DFT-PBEsol gives Al$_{2}$InNP$_{2}$ (P3m1, No. 156) a conventional cell volume (6 atoms) of 111.3 Å³.
DFT (LDA) gives CdZnSe2 (P3m1) a unit-cell volume of 96.99 Å³, a number of formula units Z of 1 and a volume per atom of 24.25 Å³.